Simulation summary

We ran r2SCAN+rVV10 with dielectric-dependent hybrid r2SCAN band edges on a film of cubic CdS(110) on AlGaAs<sub>2</sub>(100) [zincblende (110)] (remark: not checked against measurements) and found that its valence band offset (CdS relative to AlGaAs<sub>2</sub>) is -1.54 eV and its conduction band offset (CdS relative to AlGaAs<sub>2</sub>) is -0.79 eV.
In experiments on FeCo (phase not stated), the band gap is 0 eV (metallic, no gap). When B2 FeCo [Pm-3m] (double counting: fixed, bands: pbesol, kelvin: 600) is calculated with PBEsol+DMFT at 600 K with a fixed double counting, paramagnetic, the paramagnetic DMFT band gap is 0.0 eV, the largest long-lived local moment along one axis in paramagnetic DMFT is 2.40 μ_B and the maximum DMFT instantaneous local moment √⟨m_z²⟩ is 2.67 μ_B.
When Co<sub>2</sub>Ni<sub>5</sub>Rh<sub>5</sub> intermetallic [C2/m] is calculated with r2SCAN + SOC, the spin-only saturation magnetization μ₀M_s is 1.00 T.
When Pt<sub>5</sub>Zn<sub>2</sub>Ga intermetallic [Pbam] is calculated with r2SCAN, the total DOS at the Fermi energy calculated with SOC is 0.39 per eV per atom.
When the barium platinum sulfide Ba<sub>3</sub>PtS<sub>2</sub> [Immm] (calculated at 300 K) is calculated with r2SCAN+rVV10, the median free path ℓ of the phonons that carry heat is 34 nm, the median velocity of the phonons responsible for heat conduction is 1.5 km/s and the κ-weighted median phonon relaxation time is 24 ps.
We ran r2SCAN on Zr6Nb2O17 [C2] and found that its energy separation between the two highest valence bands is 0.09 eV.
When Ca2Pd4Ge3Bi [P-4m2] is calculated with r2SCAN, the heat of formation is -0.6 eV/atom.
We ran r2SCAN on MgTlAlTe4 [I-4] (on the lattice of MgInAlTe4) and found that its mean nearest-neighbour distance is 2.693 Å and its avg. NN distance at the Tl site (4 neighbors) is 2.887 Å.
When tritellurium dichloride [P2<sub>1</sub>/c] is calculated with r2SCAN + SOC, the spin-orbit-induced spin splitting in the valence band is 0.00 meV, the valence-band spin-splitting coefficient α is 0.00 eV Å, the energy separation of the spin-split conduction bands is 0.00 meV and the spin-splitting strength α in the conduction band is 0.00 eV Å.
When V<sub>2</sub>MoAl intermetallic [Immm] is calculated with PBEsol, the cell length a is 4.278 Å, the cell parameter along the b axis is 4.280 Å, the c-axis length is 6.075 Å, the calculated density is 6.713 g/cm^3, the mean nearest-neighbour distance is 2.622 Å and the avg. distance from Al to its 8 NNs is 2.624 Å.
We ran r2SCAN on a (01-15)-oriented Sr<sub>2</sub>CaP<sub>2</sub>O<sub>8</sub> surface [R-3m] (O termination above 2 O, from the bulk band edges) and found that its surface electron affinity is 0.5 eV.
We ran r2SCAN+U on the cesium uranium molybdenum oxide Cs<sub>2</sub>U<sub>3</sub>MoO<sub>12</sub> [R-3m] and found that its magnetisation μ<sub>0M</sub> is 0.071 T.
When valence-band holes in calcium zinc germanide CaZnGe [P-6m2] is calculated with r2SCAN + SOC (remark: The undoped crystal's own electrons and holes change the coefficient by 10 μV/K or more up to 10²¹ per cm³ at 300 K, up to 10²¹ at 600 K and up to 10²¹ at 900 K, and the second set's often at heavier doping and lower temperature too. Those values, of which some even have their sign reversed, hang on the overlap, and on giving electrons and holes the same relaxation time. r2SCAN can close a real gap. HSE06 gives these bands no gap), the maximum PF/τ at 900 K is 4.0 ×10¹⁰ W/(m K² s).
When bilayer CrTe2 is calculated with r2SCAN+rVV10 (remark: this method failed a lab check: work of separation), the interfacial work of separation is 0.509 J m-2.
When a film of CaS(100) on monoclinic Al<sub>2</sub>O<sub>3</sub>(100) is calculated with r2SCAN+rVV10 with HSE06 band edges, the valence band offset (CaS relative to Al<sub>2</sub>O<sub>3</sub>) is 2.76 eV and the conduction band offset (CaS relative to Al<sub>2</sub>O<sub>3</sub>) is -0.481 eV.
We ran r2SCAN+rVV10 shifted to the HSE06 gap on Tl3La2YS6 [C2/m] and found that its theoretical absorption onset relative to the band gap is 0.89 eV, its photon energy hν at the 10 per micron onset of direct absorption is 3.85 eV, its absorption coefficient at 589 nm from direct transitions is 0.00 per μm and its η<sub>max</sub> of an ideal 0.5 μm thick solar cell (direct transitions only) is 1.9 %.